First-principles data

r²SCAN+rVV10 predicts that KPbCl3 (Pnma) has a magnetic moment of 0.00 μB/formula unit.
GGA-PBE gives Nb<sub>2</sub>B<sub>3</sub> (Cmcm, orthorhombic) a magnetic moment of 0.00 μB/formula unit.
BEEF-vdW gives Pt3Ag2 (R-3m) a magnetic moment of 0.00 μB/formula unit.
revPBE gives H2PbRu2As2O10 (C2/m) (remark: not the ground state) a magnetic moment of 2.00 μB/formula unit.
HSE06+D3 predicts that PdSiS3 (Pmma) has a magnetic moment of 0.00 μB/formula unit.
rev-vdW-DF2 gives cubic perovskite RbCoF<sub>3</sub> (remark: in its own antiferromagnetic order) a magnetic moment of 0.00 μB/formula unit.
r²SCAN+rVV10 gives CsSrBr<sub>3</sub> (Pnma, orthorhombic) a magnetic moment of 0.00 μB/formula unit.
HSE gives TiTaO<sub>4</sub> (P2<sub>1</sub>/c, monoclinic) (remark: other calculations of this phase find no net moment) a magnetic moment of 1.00 μB/formula unit.